Within r2SCAN, monoclinic Cu₈Pt₃ [#12] is found to have an E above hull of 16 meV atom⁻¹, a cohesive energy Ec of 4.53 eV/atom, a total density of states (TDOS) at EF of 0.30 per eV per atom, a Sommerfeld constant without mass enhancement of 7.7 mJ/(mol K²), a mass density of 13.08 g/cm³ and a formation energy with SOC of -0.134 eV/atom.
Within r2SCAN, Ca12MgCu5 [Immm] is found to have an E above hull of 38 meV atom⁻¹, a cohesive energy Ec of 2.61 eV/atom, a total density of states (TDOS) at EF of 0.82 per eV per atom, a Sommerfeld constant without mass enhancement of 34.9 mJ/(mol K²) and a mass density of 2.51 g/cm³.
CdI2-type rhodium ditelluride (RhTe2) was studied in r²SCAN+rVV10, harmonic, where its highest lattice vibrational frequency from the r2SCAN meta-GGA equals 198 cm⁻¹, its r2SCAN vibrational entropy at 298 K equals 119.7 J/(mol K) and its most negative phonon frequency with r2SCAN+rVV10 (imaginary shown as negative, 0 if no mode is imaginary) equals 0 cm⁻¹.
Within r2SCAN, amorphous Ti53Si32Cu15 (remark: a learned potential made the glass) is found to have a total density of states (TDOS) at EF of 0.74 per eV per atom and a band-structure Sommerfeld coefficient γ_band of 2.0 ×10⁻⁴ k_B/K per atom.
Within r2SCAN, cubic AgCa₆PtSr₂ [#225] is found to have an E above hull of 37 meV atom⁻¹, a cohesive energy Ec of 2.76 eV/atom, a total density of states (TDOS) at EF of 0.61 per eV per atom, a Sommerfeld constant without mass enhancement of 14.5 mJ/(mol K²), a mass density of 3.01 g/cm³ and a formation energy with SOC of -0.284 eV/atom.
Within r²SCAN+U+rVV10, monoclinic H₂O₅V₂ [#12] is found to have a CV at 50 K of 14.4 J/(mol K), a CV at 100 K of 43.2 J/(mol K), a CV at 200 K of 99.9 J/(mol K), a CV at 298 K of 136.8 J/(mol K), a CV at 600 K of 182.7 J/(mol K) and a CV at 1000 K of 202.5 J/(mol K).
Within PBEsol+DMFT, MoRu4Co3 [Cmm2] (at 4.5 GPa) is found to have a γ of 35.208 mJ/(mol K²).
Within r2SCAN, rhombohedral Ga₄IrRh₂Y [#166] is found to have an E above hull of 107 meV atom⁻¹, a cohesive energy Ec of 4.88 eV/atom, a total density of states (TDOS) at EF of 0.29 per eV per atom, a Sommerfeld constant without mass enhancement of 5.44 mJ/(mol K²), a mass density of 9.71 g/cm³ and a formation energy with SOC of -0.691 eV/atom.
orthorhombic CaCdO₈Ti₄ [#38] was studied in PBEsol+DMFT, where its γ equals 23.45 mJ/(mol K²).
orthorhombic Mo₃V₃W₂ [#71] was studied in r2SCAN, where its E above hull equals 18 meV atom⁻¹, its cohesive energy Ec equals 5.96 eV/atom, its total density of states (TDOS) at EF equals 0.47 per eV per atom, its Sommerfeld constant without mass enhancement equals 8.80 mJ/(mol K²), its mass density equals 11.37 g/cm³ and its formation energy with SOC equals -0.097 eV/atom.
monoclinic HfK₃S₆U₂ [#12] was studied in r2SCAN, where its E above hull equals 30 meV atom⁻¹, its cohesive energy Ec equals 4.88 eV/atom, its total density of states (TDOS) at EF equals 0.35 per eV per atom, its Sommerfeld constant without mass enhancement equals 9.7 mJ/(mol K²), its mass density equals 5.28 g/cm³ and its formation energy with SOC equals -1.735 eV/atom.
Within PET-OMat, harmonic, at constant volume, on a structure that the potential relaxed and DFT didn't, monoclinic Mg₃Mn₂N₄ [#12] is found to have a constant-volume heat capacity CV at 298 K (MLIP, harmonic approximation) of 173.7 J/(mol K).